DFT results

* baddeleyite-type NbON (P21/c): Meep, on r2SCAN with the gap of HSE06 efficiency of a flat lens's zone at 532 nm 81 %
* ZnPtTeO6 (P-31c): DFT (r2SCAN) electronic permittivity 5.22, ionic permittivity 7.01, refractive index 2.29, birefringence 0.410, reflectance below the gap 0.153, electronic polarisability 14.2 Å³ per formula unit
* hexagonal Zr(10-10)/rhombohedral NiS(11-20) interface: r2SCAN+rVV10 work of separation 4.08 J/m², shortest distance across 2.40 Å, contact potential -1.84 eV
* ScSbSe3 (P21/m), tellurium dopant on an antimony site, growth conditions giving the lowest defect formation energy: r2SCAN+rVV10 with HSE06 band edges formation energy with Fermi level in mid gap 0.39 eV